{"compound": "PbGe₅", "space_group": "Imm2, orthorhombic", "method": "r2SCAN", "unit cell volume [Å³]": 306.6, "number of formula units Z": 2, "volume per atom [Å³]": 25.55}
{"compound": "CdTeMoO₆", "space_group": "P-42₁m, tetragonal", "method": "PBE+D3(BJ)", "unit cell volume [Å³]": 255.0, "number of atoms in the cell": 18, "volume per atom [Å³]": 14.17}
{"compound": "3R-TaS₂", "space_group": "R3m, rhombohedral", "method": "vdW-DF-cx", "unit cell volume (hexagonal axes) [Å³]": 171.0, "number of formula units Z": 3, "volume per atom [Å³]": 19.00}
{"compound": "La₂AuAg₃", "space_group": "Pmm2, orthorhombic", "method": "HSE06", "unit cell volume [Å³]": 150.4, "number of formula units Z": 1}
{"compound": "PrCoSi2", "space_group": "Cmcm", "method": "r2SCAN", "unit cell volume [Å³]": 278.1, "number of atoms in the cell": 16}
{"compound": "MgIn₂GeN₄", "space_group": "I-42m, tetragonal", "method": "LDA", "unit cell volume [Å³]": 211.0, "number of atoms in the cell": 16, "volume per atom [Å³]": 13.19}
{"compound": "KTlSnSe₅", "space_group": "I4/mcm, tetragonal", "method": "r2SCAN+rVV10", "unit cell volume [Å³]": 880.3, "number of atoms in the cell": 32}
{"compound": "VCu₂Pd", "space_group": "I4/mmm, tetragonal", "method": "r2SCAN", "unit cell volume [Å³]": 203.8, "number of formula units Z": 4}
{"compound": "Bi₃O₃(OH)F₂", "space_group": "P1, triclinic", "method": "r2SCAN", "unit cell volume [Å³]": 153.9, "number of atoms in the cell": 10}
{"compound": "VOF", "space_group": "P2₁, monoclinic", "method": "r2SCAN+U", "unit cell volume [Å³]": 197.8, "number of atoms in the cell": 18}
{"compound": "ScSbTe₃", "space_group": "Pnma, orthorhombic", "method": "r2SCAN+rVV10", "unit cell volume (20 atoms) [Å³]": 649.0}
{"compound": "GaB₃N₂P₂", "space_group": "Pmm2, orthorhombic", "method": "rev-vdW-DF2", "unit cell volume [Å³]": 111.3, "number of atoms in the cell": 8}